Calculated properties

Task: estimate the PBEsol+DMFT result for tetragonal Co6MnTi (P4/mmm) (+0.5% biaxial strain in the (001) plane).
Answer: Sommerfeld coefficient γ 42.576 mJ/(mol K²)

Q: What does PBEsol+DMFT give for tetragonal PdPt (I41/amd)?
A: The Sommerfeld coefficient γ is 10.430 mJ/(mol K²).

Q: What does PBEsol+DMFT give for La2PtNiB2N2 (P-4m2)?
A: The Sommerfeld coefficient γ is 7.488 mJ/(mol K²).

Q: What does PBEsol+DMFT give for tetragonal PdZrSc2 (P4/mmm) (-1% biaxial strain in the (001) plane)?
A: The Sommerfeld coefficient γ is 12.480 mJ/(mol K²).

Q: What does PBEsol+DMFT give for orthorhombic Ni4PdCo2Ru (Pmmm)?
A: The Sommerfeld coefficient γ is 78.128 mJ/(mol K²).

Q: What does PBEsol+DMFT give for V5Te4 (I4/m) (+0.75% shear strain between [001] and [110])?
A: The Sommerfeld coefficient γ is 32.553 mJ/(mol K²).

Q: What does PBEsol+DMFT give for trigonal Co4Nb2Si3 (P-3m1)?
A: The Sommerfeld coefficient γ is 19.431 mJ/(mol K²).

Q: What does PBEsol+DMFT give for a slab cut parallel to the (110) plane of Cr2W6V3 (about 8 Å thick (on the ordered crystal's own axes))?
A: The Sommerfeld coefficient γ is 32.88 mJ/(mol K²).